Simulation summary

## monoclinic bismuth scandate, $\mathrm{Cl_{O}}$ center, Wyckoff position 8f (0.16, 0.46, 0.37)
r2SCAN with HSE06 band edges results
zero-phonon line for hole capture in charge state 0: 3.36 eV
relaxation energy E$_{rel}$ (hole capture, initial charge 0): 1.44 eV
⟨ħω⟩ (h⁺ capture, initial q = 0): 29 meV
crossing-point barrier for nonradiative multiphonon hole capture by the center in charge state 0: 0.64 eV
peak photon energy emitted if hole capture by the 0 charge state is radiative: 1.92 eV
300 K emission peak width (FWHM) for capture of a VBM hole by the 0 charge state: 0.67 eV

## Cs-Na-Bi compound CsNa$_2$Bi [R$\bar{3}$m, #166]
r²SCAN results
direction-averaged hole mass m$_h$ (harmonic mean): 0.179 m_e
Hill shear modulus: 8.28 GPa
polycrystalline Young's modulus (Hill): 19.59 GPa
elastic constant C$_{11}$: 38.58 GPa
elastic constant C$_{12}$: 8.48 GPa